Na3Li3As2 (Cmce), temperature: 300; Boltzmann equation in PET-MAD, on a structure that the potential relaxed and DFT didn't; MLIP-BTE fraction of phonon thermal conductivity arising from intermode tunneling at room temperature 46.00 %; Γ_4ph/Γ_total of heat-carrying modes (300 K, BTE, ML potential) 20.0 %; phonon mean-free-path at a normalised accumulated thermal conductivity of 0.5 at room temperature (Peierls–Boltzmann equation, ML interatomic potential) 4.6 nm; κ_lat (a axis, 300 K, MLIP-BTE) 0.77 W m⁻¹ K⁻¹; lattice thermal conductivity κ_b at room temperature from BTE calculations with an ML potential 0.94 W m⁻¹ K⁻¹; lattice contribution to the c-axis thermal conductivity at room temperature from Boltzmann transport theory with a machine learning potential (MLP) 0.87 W m⁻¹ K⁻¹
HfNI (R-3m), holes; r²SCAN + spin-orbit coupling (remark: The undoped crystal's own electrons and holes change the coefficient by 10 μV/K or more up to 10¹⁸ per cm³ at 900 K, and the second set's often at heavier doping and lower temperature too. Those values hang on the gap, and on giving electrons and holes the same relaxation time. r2SCAN usually makes a gap too narrow. HSE06 gives these bands a gap of 1.32 eV); S at carrier concentration 1e+18 cm⁻³ and T = 900 K 330 μV/K; S at carrier concentration 1e+19 cm⁻³ and T = 900 K 389 μV/K; S at carrier concentration 1e+20 cm⁻³ and T = 900 K 208 μV/K; S at carrier concentration 1e+21 cm⁻³ and T = 900 K 66 μV/K
TlPt2S3 (No. 164); r²SCAN + spin-orbit coupling; hole-band spin splitting 0.00 meV; valence-band spin-splitting coefficient α 0.00 eV Å; conduction-band spin splitting 0.00 meV; coefficient α of the linear-in-k spin splitting in the conduction band 0.00 eV Å
melt-quenched amorphous GeTeSe (atomic ratio Ge:Te:Se = 49:28:23); r²SCAN+rVV10 (remark: a learned potential made the glass); constant-volume specific heat (harmonic approximation, 100 K) 0.208 J/g·K; constant-volume specific heat (harmonic approximation, 150 K) 0.241 J/g·K; constant-volume specific heat (harmonic approximation, 200 K) 0.256 J/g·K; constant-volume specific heat (harmonic approximation, 250 K) 0.264 J/g·K; constant-volume specific heat (harmonic approximation, 300 K) 0.268 J/g·K; constant-volume specific heat (harmonic approximation, 400 K) 0.273 J/g·K
Sc4Sb3P (No. 65); r2SCAN; calculated energy gap including spin-orbit interaction 0.00 eV
Ag4CuF7 (No. 12); r2SCAN; magnetic moment at the Cu site 1.03 Bohr magnetons
FePdTeO6 (P42nm), (101) surface, ending in O over FeO, from the bulk band edges; HSE06; E_vac − E_VBM 7.7 eV
SrPt2GaSi (No. 129); r2SCAN; bandwidth of hyperbolic dispersion 0.00 eV; average interband dielectric loss factor ε″ over the 800–2500 nm band 40